Calculated properties

At the HSE06 level, a Sb(Ge) center in Ba2GeS4 in Pnma (remark: The perfect crystal gains by a distortion that a defect or a carrier set off in another calculation, so it is probably unstable at 0 K, and these numbers are for the undistorted form) shows a trap level Et − Ev (-/+) of 1.67 eV and a trap depth Ec − Et (-/+) of 1.70 eV.

According to r2SCAN with HSE06 band edges, an O(Cl) center in Sr2(CN2)Cl2 in C2/m has a full width at half maximum of the emission band at room temperature for electron capture at charge 0 of 0.74 eV.

At the HSE06 level, Hg2Ta2F11 in C2/c shows a calculated band gap of 1.5 eV.

According to r2SCAN, TlSr2NbO6 in P2_1/c has an electron band mass of 0.46 m₀.

According to r2SCAN, DyNi3Al9 in R32 has a Dy 5d partial density of states at the Fermi level per eV per Dy atom of 0.41, a Ni 3d partial density of states at the Fermi level per eV per Ni atom of 0.15 and an Al 3p partial density of states at the Fermi level per eV per Al atom of 0.12.

In experiments on Si3N4 (amorphous), the electron mass is 0.5 m_e (film, approximate value). At the HSE06 level, gamma-silicon nitride in Fd-3m (uniaxial strain ∥ [110]: +0.8%) shows an electron band mass of 0.37 m₀.

According to r2SCAN, BaLaMgSbO6 in F-43m has a Ba-site Vzz of 0.00 ×10²¹ V/m², a La-site Vzz of 0.00 ×10²¹ V/m², a Mg-site Vzz of 0.00 ×10²¹ V/m², a Sb-site Vzz of 0.00 ×10²¹ V/m², an O-site Vzz of 6.07 ×10²¹ V/m² and an asymmetry parameter of the electric field gradient at O of 0.90.

At the r2SCAN with HSE06 band edges level, a F(O) center in Sr2ZrO4 in Pbam (Wyckoff position 4g (0.21, 0.05, 0)) (remark: further charges may be stable) shows a trap level Et − Ev (0/+) of 4.53 eV and a trap depth Ec − Et (0/+) of 0.58 eV.

According to HSE06, MgY2Ag in Fm-3m has a ΔHf of -0.2 eV atom⁻¹.

At the r2SCAN+rVV10 with HSE06 band edges level, Sr vacancy in SrCa2Se3 in P-3m1 shows a full width at half maximum of the emission band at room temperature for electron capture at charge -1 of 0.38 eV.

According to r2SCAN, Sc4O4SeS2 in Amm2 has a ρ of 4.02 g/cc, an energy relative to the most stable decomposition products of 83 meV/atom and a cohesive energy of the solid of 6.22 eV atom⁻¹.

According to r2SCAN shifted to the HSE06 gap, ZnSnSi4O10 in P4/ncc has a direct-transition absorption onset at α = 1 × 10⁴ cm⁻¹ of 4.21 eV, a calculated E_onset − Eg of 0.03 eV, a direct-transition absorption onset at α = 10 × 10⁴ cm⁻¹ of 4.30 eV, an α at 589 nm (direct transitions only) of 0.00 per μm and an ideal PCE at 0.5 μm absorber thickness (direct transitions only) of 0.0 %.